Formula, Symmetry, expt., Method, Result
Nb3RhH, "P42/mmc, tetragonal", -, r²SCAN+rVV10, calculated density 8.98 g/cc; energy above the convex hull of competing phases 83 meV/atom; E_coh per atom 5.92 eV/atom; total DOS at the Fermi energy 0.62 per eV per atom
rocksalt YS, "Fm-3m, cubic", "density = 4.95 g/cm³ (cubic, theoretical density)", r²SCAN+D4, calculated density 4.80 g/cc; total DOS at the Fermi energy 0.443 per eV per atom
CaHgO2, R-3m, -, r²SCAN+rVV10, calculated density 6.68 g/cc; energy above the convex hull of competing phases -90 meV/atom; E_coh per atom 4.12 eV/atom
PbZnF6, R-3, -, r²SCAN+rVV10, calculated density 6.04 g/cc; energy above the convex hull of competing phases 186 meV/atom; E_coh per atom 3.40 eV/atom